{"compound": "ordered AgGa0.5Al0.5Se2", "space_group": "I-4, no. 82", "system": "substitutional Mg impurity at the Al site (Mg_Al), Δμ at the growth limit of lowest defect ΔHf", "method": "r2SCAN+rVV10 with HSE06 band edges", "remark": "further charges may be stable", "formation energy in the +1 charge state with the Fermi level at the valence band maximum [eV]": 1.41, "formation energy in the -1 charge state with the Fermi level at the valence band maximum [eV]": 1.25}
{"compound": "Sr2RuH6", "space_group": "Fm-3m", "system": "+2% biaxial strain in the (001) plane", "method": "r²SCAN", "strain-induced change in total energy [meV/atom]": 3.610, "mean in-plane stress σ∥ (positive = tensile) [GPa]": 2.311}
{"compound": "B2NP", "space_group": "I-42d, no. 122", "system": "+2% axial strain in the [100] direction", "method": "PET-OMAD-S (machine-learned potential)", "strain-induced change in total energy [meV/atom]": 4.356, "σ_uniaxial (tensile > 0) [GPa]": 8.389}
{"compound": "In2PdCo", "space_group": "P4/mmm, no. 123", "method": "r2SCAN + SOC", "spin-only saturation magnetization μ₀M_s [T]": 0.23}
{"compound": "Li2InCrO4", "space_group": "I-4m2", "method": "HSE", "computed bandgap [eV]": 4.32}
{"compound": "ordered HgTe0.25S0.75", "space_group": "Pmn21, no. 31", "method": "HSE", "computed bandgap [eV]": 0.28}
{"compound": "antifluorite rubidium oxide", "method": "r2SCAN+rVV10", "heat of formation [eV/atom]": -1.12, "lab value": "formation enthalpy = -1.14 eV/atom (antifluorite, 298 K)"}
{"compound": "Ga4Sc2La (0 1 0) surface", "space_group": "Immm, no. 71", "system": "8.3 Å thick", "method": "MACE-MPA-0 (machine-learned potential)", "specific surface energy [J/m^2]": 1.20}
{"compound": "RhSc electrode on a-HfO2", "method": "r2SCAN with HSE06 band edges", "remark": "a learned potential made the glass; doubtful", "hole Schottky barrier [eV]": 4.177}
{"compound": "LiTlCuF6", "space_group": "P-31c", "method": "r²SCAN", "effective mass of electrons [mₑ]": 8.30}
{"compound": "Ni2Si(100) (Pnma)/YNbO4(010) (C2/c)", "method": "r2SCAN+rVV10", "remark": "this method failed a lab check: work of separation", "W_sep [J/m^2]": 1.30}
{"compound": "RbBO2", "space_group": "R-3c", "method": "HSE", "computed smallest direct gap [eV]": 5.72, "computed Eg (with SOC) [eV]": 5.72}
{"compound": "Cd4Pb3Te5F4", "space_group": "P-4m2, no. 115", "method": "r2SCAN+rVV10", "net magnetic moment μ [Bohr magnetons per atom]": 0.00}
{"compound": "MgZr4S8", "space_group": "C2/m", "method": "r²SCAN", "number of electrons in occupied 4d states per Zr atom": 2.7, "number of electrons in occupied 3p states per S atom": 4.7, "occupied S 3p band center relative to the Fermi level [eV]": -4.02}
{"compound": "AgPt2Ni", "space_group": "R3m, no. 160", "method": "r2SCAN + SOC", "spin-only saturation magnetization μ₀M_s [T]": 0.26}
{"compound": "Sc2AsSe (0001) surface", "space_group": "P63/mmc, no. 194", "system": "terminated by a half-occupied layer of Se over Sc", "method": "r²SCAN", "vacuum work function [eV]": 4.48}
{"compound": "ordered Hf0.25Ti0.75O2", "space_group": "P2/c, no. 13", "method": "r2SCAN+U", "shear modulus G [GPa]": 89, "elastic modulus (E) [GPa]": 236}
{"compound": "VN(100) (Fm-3m)/PbClF(001) (P4/nmm)", "method": "r2SCAN+rVV10", "shortest film–substrate distance [Å]": 2.64, "interfacial dipole energy [eV]": -0.227}
{"compound": "BaO4", "space_group": "P2/m", "method": "r2SCAN+rVV10", "density of states within about 0.2 eV of the Fermi energy [states/eV per atom]": 0.647}
{"compound": "P63/mmc Al5C3N(0001) on R-3m Ba2NF(10-14)", "method": "r2SCAN+rVV10", "W_sep [J/m^2]": 1.01, "shortest film–substrate distance [Å]": 1.88, "interfacial dipole energy [eV]": 2.00}
{"compound": "BeGeP2", "space_group": "I-42d", "method": "GW (G0W0 from HSE06)", "computed bandgap [eV]": 1.97}
{"compound": "stillwellite-type lead borophosphate", "method": "HSE06+BSE", "EB of the lowest-lying direct exciton [eV]": 0.794, "E_opt (first bright exciton) [eV]": 5.448, "589 nm refractive index with excitonic contributions included": 1.960}
{"compound": "IrSrBa4", "space_group": "C2/c, no. 15", "method": "r²SCAN", "electronic density of states N(EF) with SO coupling [per eV per atom]": 0.87}
{"compound": "SnHfBaTe5", "space_group": "Pc, no. 7", "method": "r²SCAN", "heat of formation [eV/atom]": -0.93}
{"compound": "Na3Cm2(BO3)3", "space_group": "Amm2, no. 38", "method": "r²SCAN", "effective mass of electrons along the crystallographic c axis [mₑ]": 0.51, "electron effective mass along a [mₑ]": 0.53, "electron effective mass along the b axis [mₑ]": 0.66}
{"compound": "CuGaTe2(103) (I-42d) deposited on CuInSe2(103) (I-42d), lattice match 2", "method": "r2SCAN+rVV10 with dielectric-dependent hybrid r2SCAN band edges", "remark": "not checked against measurements", "VBO (CuGaTe2 relative to CuInSe2) [eV]": 0.52, "CBO (CuGaTe2 relative to CuInSe2) [eV]": 0.88}
{"compound": "Fe5Sc", "space_group": "F-43m, no. 216", "method": "r2SCAN + SOC", "spin-only saturation magnetization μ₀M_s [T]": 1.68}
{"compound": "KClF6", "space_group": "R-3m", "system": "+1.6% biaxial strain in the (11-20) plane", "method": "HSE06+BSE", "EB of the lowest-lying direct exciton [eV]": 2.836, "E_opt (first bright exciton) [eV]": 2.446}
{"compound": "In2Cs2As2O (0 1 0) surface", "space_group": "C2/m, no. 12", "system": "10.8 Å thick", "method": "LDA", "CBM depth below vacuum [eV]": 3.31}
{"compound": "DyVO4", "space_group": "I41/amd", "system": "(110) surface, 5.0 Å film", "method": "GGA-PBEsol", "specific surface energy [J/m^2]": 0.71}
{"compound": "CrIn2BaF8", "space_group": "P-1, no. 2", "method": "r2SCAN+U", "single-crystal elastic constant C24 [GPa]": 12.2, "single-crystal elastic constant C25 [GPa]": -4.7, "single-crystal elastic constant C26 [GPa]": -5.0, "single-crystal elastic constant C34 [GPa]": 6.7, "single-crystal elastic constant C35 [GPa]": -12.6, "single-crystal elastic constant C36 [GPa]": -13.0}
{"compound": "NiCrF6", "space_group": "R-3, no. 148", "method": "GAM", "cell volume per atom [Å³ per atom]": 12.1}